Computed values

| crystal | space group | functional | result |
|---|---|---|---|
| MgCd2 | No. 69 | PET-OMat-S (machine-learned potential) | unit cell volume (12 atoms) 264.4 Å³; volume per atom 22.03 Å³ |
| beta-AlGaO3 | - | DFT-PBE | unit cell volume 207.9 Å³; number of atoms in the cell 20 |
| Be2SiO4 | No. 148 | PET-OMATPES (a learned potential that was trained on r²SCAN), at its own relaxed structure and not DFT's | unit cell volume (hexagonal axes, 126 atoms) 1111 Å³ |
| Cs2Co3N2S | P6/mmm | DFT (LDA) | volume of the conventional unit cell 193.9 Å³; number of atoms in the cell 8; volume per atom 24.23 Å³ |